Computed values

At the DFT-HSE06 level, the Al–La complex (Al_Zr–La_Hf) in ordered Hf₀.₅Zr₀.₅O₂ (#7) (chemically ordered alloy) shows an E_bind (positive if bound) for Al_Zr⁻¹ + La_Hf⁻¹ ⇌ (Al_Zr-La_Hf)⁻² of 0.12 eV.
At the DFT-HSE06 level, the C–Ga complex (C_As–Ga_As) in zinc-blende gallium monoarsenide shows an E_bind (positive if bound) for p-type limit, EF = Ev of 0.54 eV, an E_bind (positive if bound) for EF = Ev + Eg/2 of 0.02 eV, an E_bind (positive if bound) for n-type limit, EF = Ec of -0.47 eV and an E_bind (positive if bound) for neutral pair from neutral constituents of 0.59 eV.
At the DFT-r2SCAN level, Sn on Ga's site next to Zn on Ga's site in β-Ga2O3 (C2/m) shows an E_bind (positive if bound) for Sn_Ga⁺¹ + Zn_Ga⁺¹ ⇌ (Sn_Ga-Zn_Ga)⁺² of -0.19 eV, an E_bind (positive if bound) for Sn_Ga⁺¹ + Zn_Ga⁰ ⇌ (Sn_Ga-Zn_Ga)⁺¹ of 0.09 eV and an E_bind (positive if bound) for Sn_Ga⁺¹ + Zn_Ga⁻¹ ⇌ (Sn_Ga-Zn_Ga)⁰ of 0.48 eV.
At the DFT-HSE06 level, Al on Hf's site next to Sc on Hf's site in HfO2 (Pca21) shows an E_bind (positive if bound) for Al_Hf⁻¹ + Sc_Hf⁻¹ ⇌ (Al_Hf-Sc_Hf)⁻² of -0.08 eV.